Calculated properties

| crystal | space group | theory | result |
|---|---|---|---|
| Pb₂SSe | R3̄m, no. 166 | PET-MAD-S 1.6 (machine-learned potential) | unit cell volume (hexagonal axes) 337.5 Å³; number of formula units Z 3 |
| La₃Mo₂WN₆ | C2/m, no. 12 | SOGGA | cell volume (Z = 2) 332.2 Å³; volume per atom 13.84 Å³ |
| BaZnVO4 | I4mm | DFT (LDA) | unit cell volume 188.2 Å³; number of atoms in the cell 14 |
| Ba₂Fe₂OSe₂F₂ | I4/mmm, no. 139 | SevenNet-l3i5 (machine-learned potential) | cell volume 363.0 Å³; number of atoms in the cell 18 |
| KBiZr₂O₆ | C2/m, no. 12 | DFT (PBE) | cell volume V (Z = 2) 374.5 Å³; volume per atom 18.72 Å³ |
| Sc₃InBi₂O₄ | Amm2, no. 38 | DFT (r2SCAN) | volume of the conventional unit cell 356.4 Å³; number of formula units Z 2; volume per atom 17.82 Å³ |
| Zr₅Cd₂C₃ | R3̄m, no. 166 | PET-MAD-S 1.6 (machine-learned potential) | unit cell volume (hexagonal axes, Z = 3) 519.3 Å³ |
| CuAl2PN4 | I-4 | DFT (r2SCAN) | cell volume (Z = 2) 158.4 Å³; volume per atom 9.900 Å³ |
| Pt₃In₅Sn | C2/c, no. 15 | DFT (r2SCAN) | conventional cell volume (36 atoms) 788.4 Å³ |
| Sb16Se21S3 | P-1 | r2SCAN+rVV10 | cell volume (80 atoms) 2206 Å³ |
| Y₂HgAl | P4/mmm, no. 123 | MS1 | unit cell volume (Z = 1) 98.04 Å³ |
| PtAu₂ | C2/m, no. 12 | hybrid DFT (HSE06) | unit cell volume 200.1 Å³; number of formula units Z 4; volume per atom 16.68 Å³ |